Within r²SCAN, AlZnNi2 in Fm-3m, No. 225 is found to have a cell volume (Z = 4) of 186.4 Å³.
Within LAK, cubic thallium cadmium sulfate is found to have a cell volume (76 atoms) of 1144 Å³.
Within MACE-MPA-0 (machine-learned potential), Sn6Ni2Co2Y in Fmm2, No. 42 is found to have a cell volume (Z = 4) of 850.0 Å³ and a volume per atom of 19.32 Å³.
Zn4Ni2Y in P42/mnm, No. 136 was studied in MACE-MPA-0 (machine-learned potential), where its cell volume equals 218.3 Å³ and its number of atoms in the cell equals 14.